Compound; Symmetry; Functional; Conventional cell volume (Z = 1) [Å³]
InBNSb; P3m1; GGA-PBE; 70.99